Computed values

r2SCAN with HSE06 band edges run on LiTiF5 in C2/c, Al substituting for Ti (remark: further charges may be stable) finished: transition level above valence band (0/-1) = 3.44 eV, transition level below conduction band (0/-1) = 2.93 eV
r2SCAN run on romarchite (SnO), H interstitial defect (remark: at or just beyond a band edge in HSE06) finished: transition level above valence band (+1/-1) = 0.43 eV
HSE06 run on CdSiAsP in I212121, Si vacancy (remark: further charges may be stable) finished: transition level above valence band (+2/0) = 0.50 eV, transition level below conduction band (+2/0) = 1.35 eV, transition level above valence band (0/-3) = 1.48 eV, transition level below conduction band (0/-3) = 0.37 eV, transition level above valence band (-3/-4) = 1.67 eV, transition level below conduction band (-3/-4) = 0.18 eV
r2SCAN+rVV10 with HSE06 band edges run on Sr2ZnP2 in Cmc21, Zn on the P site, site 4a at 0 0.17 0.72 (remark: further charges may be stable) finished: transition level above valence band (-1/-2) = 1.46 eV, transition level below conduction band (-1/-2) = 0.08 eV
r2SCAN with HSE06 band edges run on Zr3GeO8 in I-42m, O vacancy, site 8i at 0.21 0.21 0.41 (remark: further charges may be stable) finished: transition level above valence band (+2/0) = 2.91 eV, transition level below conduction band (+2/0) = 2.82 eV, transition level above valence band (0/-1) = 5.16 eV, transition level below conduction band (0/-1) = 0.56 eV, transition level above valence band (-1/-2) = 5.50 eV, transition level below conduction band (-1/-2) = 0.22 eV
HSE06 run on wadsleyite (Mg2SiO4) in Imma, P on Si's site finished: transition level above valence band (+1/-1) = 4.90 eV, transition level below conduction band (+1/-1) = 1.73 eV
HSE06 run on stannite Cu2CdSiTe4 in I-42m, F on Te's site (remark: further charges may be stable) finished: transition level above valence band (+1/-1) = 1.19 eV, transition level below conduction band (+1/-1) = 0.11 eV
HSE06 run on Ba3As2P4O16 in C2/c, Sn on As's site (remark: further charges may be stable) finished: transition level above valence band (+1/-1) = 2.37 eV, transition level below conduction band (+1/-1) = 3.80 eV
r2SCAN run on alpha-quartz SiO2 in P3221, B on Si's site next to B on Si's site finished: transition level above valence band (-1/-2) = 3.10 eV
r2SCAN with HSE06 band edges run on MgP2O6 in C2/c, interstitial O finished: transition level above valence band (+1/0) = 1.49 eV, transition level below conduction band (+1/0) = 6.25 eV, transition level above valence band (0/-2) = 3.14 eV, transition level below conduction band (0/-2) = 4.60 eV
HSE06 run on NH4CsF2 in Pnma, F on N's site (remark: further charges may be stable) finished: transition level above valence band (+2/0) = 4.45 eV, transition level below conduction band (+2/0) = 3.27 eV
HSE06 run on BaP10 in Cmc21, Si on P's site, site 4a at 0 0.41 0.22 finished: transition level above valence band (+1/0) = 0.75 eV, transition level below conduction band (+1/0) = 1.20 eV, transition level above valence band (0/-1) = 0.90 eV, transition level below conduction band (0/-1) = 1.05 eV
r2SCAN with HSE06 band edges run on CeHf3O8 in P-1, Ce vacancy finished: transition level above valence band (+1/0) = 1.15 eV, transition level below conduction band (+1/0) = 2.77 eV, transition level above valence band (0/-1) = 1.48 eV, transition level below conduction band (0/-1) = 2.44 eV
HSE06 run on Bi2ZnZrO6 in R3, Zr on the Zn site (remark: further charges may be stable) finished: transition level above valence band (+2/0) = 3.15 eV, transition level below conduction band (+2/0) = 1.10 eV
HSE06 run on half-Heusler ScNiBi in F-43m, Sc vacancy finished: transition level above valence band (0/-1) = 0.01 eV, transition level below conduction band (0/-1) = 0.25 eV, transition level above valence band (-1/-2) = 0.06 eV, transition level below conduction band (-1/-2) = 0.21 eV, transition level above valence band (-2/-3) = 0.13 eV, transition level below conduction band (-2/-3) = 0.13 eV
r2SCAN+rVV10 with HSE06 band edges run on Mg3CdTe4 in P-4m2, Mg vacancy, site 2f at 0.5 0.5 0.25 finished: transition level above valence band (-1/-2) = 1.34 eV, transition level below conduction band (-1/-2) = 1.43 eV
r2SCAN with HSE06 band edges run on brannerite-type MgV2O6 in C2/m, F on O's site, site 4i at 0.35 0 0.89 finished: transition level above valence band (+1/0) = 2.64 eV, transition level below conduction band (+1/0) = 1.52 eV
DD-RSH-CAM run on stillwellite-type BaBPO5, H interstitial defect finished: transition level above valence band (+1/-1) = 5.95 eV, transition level below conduction band (+1/-1) = 4.03 eV
DD-RSH-CAM run on Cs2CdSn3Se8 in P212121, In on Cd's site (remark: further charges may be stable) finished: transition level above valence band (+1/0) = 2.56 eV, transition level below conduction band (+1/0) = 0.04 eV
HSE06 run on Cu2CdSnTe2S2 in Fmm2, Li on Cd's site finished: transition level above valence band (0/-1) = 0.03 eV, transition level below conduction band (0/-1) = 0.53 eV
DD-RSH-CAM run on Li2CaGeO4 in I-42m, Ca on Li's site finished: transition level above valence band (+1/-1) = 6.81 eV, transition level below conduction band (+1/-1) = 1.38 eV
HSE06 run on α-SnSe, N substituting for Se finished: transition level above valence band (0/-1) = 0.00 eV, transition level below conduction band (0/-1) = 1.04 eV
HSE06 run on CdGa4As4S in R3m, In substituting for Cd finished: transition level above valence band (+1/0) = 1.24 eV, transition level below conduction band (+1/0) = 0.00 eV
DD-RSH-CAM run on Ca2TiSnSi2O10 in P-1, Al substituting for Si finished: transition level above valence band (0/-1) = 2.23 eV, transition level below conduction band (0/-1) = 4.86 eV
PBE0 run on monoclinic ZrO2, complex of La substituting for Zr and Ti substituting for Zr (remark: the host may rearrange around La_Zr–Ti_Zr(+1)) finished: transition level above valence band (+1/0) = 0.69 eV
r2SCAN with HSE06 band edges run on M-YTaO4 in C2/c, Co on Ta's site finished: transition level above valence band (-1/-2) = 2.45 eV, transition level below conduction band (-1/-2) = 3.26 eV, transition level above valence band (-2/-3) = 3.62 eV, transition level below conduction band (-2/-3) = 2.09 eV
HSE06 run on scheelite-type ScVO4, N substituting for O (remark: further charges may be stable) finished: transition level above valence band (+3/+1) = 1.91 eV, transition level below conduction band (+3/+1) = 2.07 eV, transition level above valence band (+1/-1) = 2.06 eV, transition level below conduction band (+1/-1) = 1.92 eV
HSE06 run on LaAs2P3 in P21/m, Si substituting for P, site 4f at 0.38 0.59 0.02 finished: transition level above valence band (0/-1) = 0.02 eV, transition level below conduction band (0/-1) = 0.07 eV
r2SCAN run on wurtzite AlN in P63mc, interstitial H finished: transition level above valence band (+1/-1) = 2.62 eV
DD-RSH-CAM run on Dy2OS2 in Pnma, interstitial O (remark: further charges may be stable; 4f levels left out) finished: transition level above valence band (0/-2) = 2.60 eV, transition level below conduction band (0/-2) = 1.00 eV
r2SCAN with HSE06 band edges run on YBS3O12 in C2/c, B vacancy (remark: further charges may be stable) finished: transition level above valence band (+2/+1) = 0.92 eV, transition level below conduction band (+2/+1) = 6.64 eV, transition level above valence band (+1/-1) = 1.71 eV, transition level below conduction band (+1/-1) = 5.85 eV, transition level above valence band (-2/-3) = 4.16 eV, transition level below conduction band (-2/-3) = 3.40 eV
HSE06 run on anorpiment (As2S3) in P-1, F substituting for S, site 2i at 0.31 0.78 0.62 finished: transition level above valence band (+1/0) = 0.96 eV, transition level below conduction band (+1/0) = 1.68 eV, transition level above valence band (0/-1) = 1.40 eV, transition level below conduction band (0/-1) = 1.23 eV